First-principles data

GW (G0W0 from HSE06) gives KAgHgS2 in #12 ((010) biaxial strain, ε = +3%) a calculated direct gap Eg,dir of 1.489 eV.
SCAN predicts that Rb2PbI4 in C2/m has a calculated direct gap Eg,dir of 2.862 eV.
LDA predicts that the (001) surface of Cs2PdH2 in Pnnm (16.3 Å film) has a calculated direct gap Eg,dir of 1.766 eV.
HSE06 gives Mg3STe2 in P-3m1 (-1% biaxial strain in the (10-10) plane) a calculated direct gap Eg,dir of 2.005 eV, an E(ε) − E(0) of 1.702 meV atom⁻¹ and a mean in-plane stress σ∥ (positive = tensile) of -1.199 GPa.
PBEsol+D3 gives GeC in P42/mnm (on the lattice of SiC) a calculated direct gap Eg,dir of 2.531 eV.
rSCAN gives aluminum orthoniobate (AlNbO4) in #63 a calculated direct gap Eg,dir of 4.171 eV.
TASK gives lutetium orthotantalate (LuTaO4) in #36 (uniaxial [001] strain of +2%) a calculated direct gap Eg,dir of 4.871 eV.
MN12-SX predicts that Mg2HgZn2Te5 in #160 (at p = 1 GPa) has a calculated direct gap Eg,dir of 1.478 eV.
PBEsol gives Cu4In2Al2S6TeSe in P1 (at 0.5 GPa) a calculated direct gap Eg,dir of 0.587 eV.
r²SCAN+D3(BJ)-ATM predicts that molybdenum digermanide (MoGe2) in #180 ((0001) biaxial strain, ε = -1.5%) (remark: doubtful: the gap is so narrow that the bands may be crossed or inverted) has a calculated direct gap Eg,dir of 0.495 eV.
HSE06 gives Ca4PAsO in #107 a calculated direct gap Eg,dir of 2.297 eV.
WC gives rock-salt rubidium chloride in #225 a calculated direct gap Eg,dir of 4.924 eV. When RbCl (Fm-3m) is measured, the band gap is 8.2 eV (rocksalt, 80 K, direct, Γ15(3/2)-Γ1 interband threshold, optical absorption).
r2SCAN gives Ba2MgBi2 in #36 (uniaxial [010] strain of -0.8%) a calculated direct gap Eg,dir of 0.854 eV.
LDA gives C36H30N4 in #2 (at p = 2 GPa) a calculated direct gap Eg,dir of 0.785 eV.
r²SCAN+D3(BJ) gives W2Mo2S2Te5Se in Cm (+1.5% biaxial strain in the (001) plane) a calculated direct gap Eg,dir of 1.128 eV.
PBEsol+SOC gives MgCd2STe2 in P3m1 a calculated direct gap Eg,dir of 0.452 eV.
HISS gives SrGeBr6 in Fm-3m a calculated direct gap Eg,dir of 1.879 eV, an isotropic shear modulus μ (Hill approximation) of 6.11 GPa, an isotropic Young's modulus in the Voigt–Reuss–Hill (VRH) scheme of 16.65 GPa, an elastic stiffness constant C11 of 49.66 GPa, an elastic stiffness constant C12 of 5.31 GPa and an elastic stiffness constant C44 of 1.53 GPa.
HSE06 gives Cs2NaRhF6 in Fm-3m a calculated direct gap Eg,dir of 4.441 eV and a median of the optical transition energies of 14.86 eV.